{"formula": "Y17BiIr6O36", "sg": "P1", "xc": "r2SCANh", "unit cell volume [Å³]": 820.2, "number of atoms in the cell": 60, "volume per atom [Å³]": 13.67}
{"formula": "Si7Ge2Sn5", "sg": "R3m, no. 160", "xc": "MACE-MPA-0 (machine-learned potential)", "volume of the unit cell (hexagonal axes, Z = 3) [Å³]": 1085}